DFT results

## AuSO4 (P-1, triclinic), evaluated at temperature T = 300 K
r2SCAN+rVV10 results
percentage ratio of third-order to harmonic forces under classical thermal sampling: 14